Calculated properties

Formula	Symmetry	System	Method	Remark	Result
Rb2CaPbCl6	P21/c	-	HSE06	-	theoretical smallest valence-to-conduction band separation at the same k-point 5.47 eV; theoretical E_g (with SOC) 4.54 eV; theoretical min. direct gap (incl. SOC) 4.60 eV
Ti (0001)/rhombohedral Ga2O3 (0001) stack	-	-	r2SCAN+rVV10	this method failed a lab check: work of separation	separation work 2.86 J m⁻²
SrTaF7	P21/m	-	r²SCAN	-	high-frequency relative permittivity 2.39; ionic dielectric constant 5.87; refractive index n 1.55; refractive index anisotropy (Δn) 0.027; normal-incidence reflectance below the band gap 0.046; electronic dipole polarizability 8.91 Å³ per formula unit
CaGaAlSe2S2	P21	-	LDA	-	theoretical minimum direct band gap 1.138 eV
Re3Si4	I4/mmm	pressure: 16 GPa	AM05	-	DOS within ~0.2 eV of E_F 0.367 states/eV per atom
Ti2RhN	R-3m	-	r²SCAN	-	(ρλ)_max (worst transport axis) 17.6 ×10⁻¹⁶ Ω m²
Ta3W2Ir	P4/mmm	-	r²SCAN	-	intraband plasma frequency 4.83 eV; square root of the mean-square Fermi velocity 4.40 ×10⁵ m/s; ρ_0 × λ 10.6 ×10⁻¹⁶ Ω m²; smallest intraband plasma frequency 4.34 eV; largest intraband plasma frequency 5.05 eV; ρ × λ (best axis) 9.68 ×10⁻¹⁶ Ω m²
Ba2Ag2Te3	C2/m	-	r2SCAN+rVV10	-	electron DOS effective mass 0.66 mₑ; N_c at 300 K 1.3e+19 per cm³; E_CB2 − E_CB1 0.30 eV; hole eff. mass 0.52 mₑ; m*_DOS,h 0.85 mₑ; N_v at 300 K 2e+19 per cm³
CaCoF5	P21/c	-	r2SCAN+U	-	magnetic moment 0.00 μB/atom
LaRhO3	Cmcm	-	r²SCAN	-	B_0 194 GPa
Rb2LiIrCl6	I4/m	-	HSE12s	doubtful	min. optical phonon freq. at Γ (imag. as negative) 19.46 cm⁻¹
GaCrIrO6	P42nm	-	r2SCAN+U	-	electron DOS effective mass 7.8 mₑ; N_c at 300 K 5.4e+20 per cm³; hole eff. mass 2.5 mₑ; m*_DOS,h 6.2 mₑ; N_v at 300 K 3.8e+20 per cm³
CoNi9Al2	P-1	-	r²SCAN	-	magnetic moment 0.48 μB/atom
Pb2ScNbO6	P21/c	-	r²SCAN	-	principal EFG component V_zz at the Pb site -8.59 ×10²¹ V/m²; EFG asymmetry parameter η at the Pb site 0.37; principal EFG component V_zz at the Sc site 0.62 ×10²¹ V/m²; EFG asymmetry parameter η at the Sc site 0.71; Sc quadrupolar coupling constant C_Q (absolute value) 3.29 MHz; Sc NQR frequency ν_NQR (highest line) 0.668 MHz
Sr3Te2S	P-3m1	-	r2SCAN+rVV10	-	effective mass of holes in the a–b plane 0.57 mₑ; hole effective mass along the c axis 1.2 mₑ
NiPd5	P-6m2	-	r²SCAN	-	shear modulus 57 GPa; E-modulus 153 GPa